Crystal; Space group; Method; Cell volume (16 atoms) [Å³]
GaSnBi2; Fm-3m, cubic; hybrid DFT (HSE06); 439.7